Simulation summary

| formula | space group | system | observed | method | remark | result |
|---|---|---|---|---|---|---|
| hexagonal Nb₆FeSn₂ | P6̄2m | - | - | r2SCAN | - | states at Fermi level with spin-orbit coupling 0.62 per eV per atom |
| ScTiN2 | R-3m | (10-14) surface | - | r2SCAN | - | surface energy 1.41 J/m² |
| BiGeF5 | P1 | - | - | r2SCAN | - | elastic constant (C45) -1.2 GPa; elastic constant (C46) -0.1 GPa; elastic constant (C56) 3.3 GPa |
| cubic ytterbium hexaboride | Pm3̄m | - | Debye temperature = 265 K | r2SCAN | - | bulk over shear modulus 1.79; longitudinal sound speed 7.02 km/s; transverse sound speed 3.97 km/s; mean sound speed 4.42 km/s; Debye temperature 612 K; minimum lattice thermal conductivity 1.8 W/(m K) |
| triclinic Ag₂Zn₂F₇ | P1̄ | - | - | r2SCAN | - | electron mass (at 5° from [1−10]) 2.2 m_e; electron mass (along c) 16 m_e; electron mass (at 11° from [110]) 44 m_e |
| orthorhombic CsKBi₃ | Fmmm | - | - | r2SCAN | - | calculated band gap 0.00 eV |
| amorphous Ge₂₇As₂₀Te₅₃ | - | - | - | r2SCAN+rVV10 | a learned potential made the glass; this method failed its lab check; its conductivities tend to be low | Allen-Feldman thermal conductivity at 300 K 0.138 W/(m K); thermal diffusivity at 300 K 0.111 mm²/s |
| monoclinic Na₂UPu₂S₆ | C2/m | - | - | HSE06 | - | calculated least direct gap 2.35 eV |